Simulation summary

With LAK, we obtain for Zn$_{3}$FeC$_{4}$ (No. 71) a cell volume (16 atoms) of 164.6 Å³ and a volume per atom of 10.29 Å³.